Simulation summary

## CoMnNd2O6 (P2_1/c, No. 14)
r²SCAN+U results
Curie temperature TC neglecting the 4f magnetic moments: 211 K
MFA critical temperature neglecting the 4f magnetic moments: 310 K
Curie–Weiss temperature excluding 4f moments: 310 K
magnon band width: 113 meV
spin-wave stiffness: 110 meV Å²
exchange stiffness constant: 2.3 pJ/m